Crystal  Symmetry  Theory  Result
copper indium oxide (CuInO2)  #99  PBE+D3(BJ)  unit cell volume (4 atoms) 48.49 Å³
MgZn2Ga2O6  R3m  optB88-vdW  unit cell volume (hexagonal axes, 33 atoms) 381.7 Å³